Simulation summary

GeS(100) (Pnma) grown on MgF2(101) (P42/mnm) by r2SCAN+rVV10 with HSE06 band edges → valence offset (film less substrate) 5.41 eV, conduction offset (film less substrate) -2.54 eV
Fd-3m La2Hf2O7(110) on Fm-3m SrO(100) by r2SCAN+rVV10 with HSE06 band edges → valence offset (film less substrate) -0.78 eV, conduction offset (film less substrate) 0.35 eV
BaPbO3(001) (Imma) grown on BaZrO3(110) (Pm-3m) by r2SCAN+rVV10 with HSE06 band edges → valence offset (film less substrate) 0.238 eV, conduction offset (film less substrate) -3.92 eV
I-42d ZnSiAs2(100) on Fd-3m Si(100), fit 2 by r2SCAN+rVV10 with dielectric-dependent hybrid r2SCAN band edges (remark: this method missed its lab check) → valence offset (film less substrate) 0.14 eV, conduction offset (film less substrate) 0.80 eV
SiO2(100) (I-42d) grown on Ca4Bi2O(001) (I4/mmm), lattice match 2 by r2SCAN+rVV10 with HSE06 band edges → valence offset (film less substrate) -5.29 eV, conduction offset (film less substrate) 1.62 eV